Simulation summary

Within HSE, a (11-20)-oriented Ag1 Ir3 Sc4 surface (space group R-3m, #166) (11.4 Å thick) is found to have a density of states within about 0.2 eV of the Fermi level of 0.480 states/eV per atom. Within optPBE-vdW, B3 Hf2 Nb2 (space group C2/m, #12) (+2% biaxial strain parallel to (001)) is found to have a density of states within about 0.2 eV of the Fermi level of 0.469 states/eV per atom. Within GGA-PBEsol, L12 Cu3Ag (space group Pm-3m) is found to have a density of states within about 0.2 eV of the Fermi level of 0.334 states/eV per atom, a mean Fermi velocity of 8.860 10⁵ m/s, a shear modulus (Hill average) of 51.22 GPa, a Young's modulus (Hill average) of 138.0 GPa, an elastic constant C11 of 187.7 GPa and an elastic constant C12 of 132.4 GPa. Within GGA-PBEsol, Co4 Ir1 Zr1 (space group F-43m, #216) (+1% [001] uniaxial strain) is found to have a density of states within about 0.2 eV of the Fermi level of 1.266 states/eV per atom, a spin polarisation near the Fermi level of -64.28 %, a largest spin moment on one atom of 1.452 μB, a magnetocrystalline anisotropy (positive for an easy axis) of 0.072 meV/atom, a magnetocrystalline anisotropy per volume (positive for an easy axis) of 0.920 MJ/m³ and an orbital moment of the most magnetic element of 0.059 μB. Within DFT-LDA, Ni4 S4 Sn1 (space group I-42m, #121) is found to have a density of states within about 0.2 eV of the Fermi level of 0.785 states/eV per atom. uranium nitride bromide (UNBr) (space group P4/nmm, #129) was studied in PBEsol+SOC (remark: doubtful), where its density of states within about 0.2 eV of the Fermi level equals 1.214 states/eV per atom. Within BEEF-vdW, MgVIr4Ga2 (space group P4/mmm) is found to have a density of states within about 0.2 eV of the Fermi level of 0.757 states/eV per atom, a spin polarisation near the Fermi level of 73.65 %, a largest spin moment on one atom of 0.981 μB, a magnetocrystalline anisotropy (positive for an easy axis) of 0.374 meV/atom, a magnetocrystalline anisotropy per volume (positive for an easy axis) of 4.154 MJ/m³ and an orbital moment of the most magnetic element of 0.000 μB. Within rVV10, P3 Se4 (space group R-3m, #166) is found to have a density of states within about 0.2 eV of the Fermi level of 0.460 states/eV per atom. Ti6GaC (space group R-3) was studied in r²SCAN, where its density of states within about 0.2 eV of the Fermi level equals 0.877 states/eV per atom. Ag3 Bi1 Se4 (space group I-42m, #121) (+2.4% biaxial strain parallel to (001)) was studied in r²SCAN, where its density of states within about 0.2 eV of the Fermi level equals 0.529 states/eV per atom, its energy relative to the unstrained cell equals 2.634 meV/atom and its mean in-plane stress, positive in tension equals 0.592 GPa. Within r²SCAN, cubic BaFeO3 (space group Pm-3m) (+2.4% uniaxial strain along [001]) is found to have a density of states within about 0.2 eV of the Fermi level of 0.132 states/eV per atom, a spin polarisation near the Fermi level of 72.26 %, a largest spin moment on one atom of 3.460 μB, an energy relative to the unstrained cell of 3.099 meV/atom and a uniaxial stress, positive in tension of 3.735 GPa. Within WC, C1 Si1 V1 Zr1 (space group P-3m1, #164) is found to have a density of states within about 0.2 eV of the Fermi level of 0.432 states/eV per atom.